| compound | symmetry | system | method | result |
|---|---|---|---|---|
| HgWO4 | C2/c | at 600 K | DFT-r2SCAN | median velocity of phonons carrying heat along the worst-conducting direction 1.1 km/s; median lifetime of heat-carrying phonons along the direction of lowest thermal conductivity 4.2 ps |
| Pt₂ZnNa₂O₆ | C2/m | at 600 K | DFT-r2SCAN | median velocity of phonons carrying heat along the worst-conducting direction 1.7 km/s; median lifetime of heat-carrying phonons along the direction of lowest thermal conductivity 7.0 ps |
| Bi₂Sr₂O₂S₃ | C2/m | at 300 K | DFT-r2SCAN | κ-weighted median phonon group velocity for transport along the most conductive direction 1.5 km/s; median lifetime of heat-carrying phonons along the direction of highest thermal conductivity 3.2 ps |
| CsVO3 | Pbcm | at 300 K | DFT-r2SCAN | v_median of heat-carrying phonons 2.4 km/s |
| TbKS₂ | R3̄m | at 300 K | r2SCAN+rVV10 | median velocity of phonons carrying heat along the worst-conducting direction 1.7 km/s; median lifetime of heat-carrying phonons along the direction of lowest thermal conductivity 31 ps |
| Fr2SrV4O12 | P4/mmm | at 300 K | r2SCAN+U | v_median of heat-carrying phonons 1.9 km/s |
| MoTaN | P4/nmm | at 300 K | DFT-r2SCAN | median velocity of phonons carrying heat along the worst-conducting direction 2.5 km/s; median lifetime of heat-carrying phonons along the direction of lowest thermal conductivity 42 ps |
| InSiS₃ | C2/m | at 300 K | r2SCAN+rVV10 | median velocity of phonons carrying heat along the worst-conducting direction 1.6 km/s; median lifetime of heat-carrying phonons along the direction of lowest thermal conductivity 29 ps |
| Cu₃As₂O₈ | P1̄ | at 600 K | DFT-r2SCAN | κ-weighted median phonon group velocity for transport along the most conductive direction 2.5 km/s; median lifetime of heat-carrying phonons along the direction of highest thermal conductivity 3.6 ps |
| NbFeS₅ | P2₁/m | at 600 K | r2SCAN+rVV10 | κ-weighted median phonon group velocity for transport along the most conductive direction 2.1 km/s; median lifetime of heat-carrying phonons along the direction of highest thermal conductivity 3.8 ps |
| Pt₄PdS₈ | R3̄m | at 300 K | DFT-r2SCAN | κ-weighted median phonon group velocity for transport along the most conductive direction 2.0 km/s; median lifetime of heat-carrying phonons along the direction of highest thermal conductivity 4.6 ps |
| Mn₂ZnO₆ | P3̄1m | at 300 K | r2SCAN+U | median velocity of phonons carrying heat along the worst-conducting direction 1.9 km/s; median lifetime of heat-carrying phonons along the direction of lowest thermal conductivity 4.8 ps |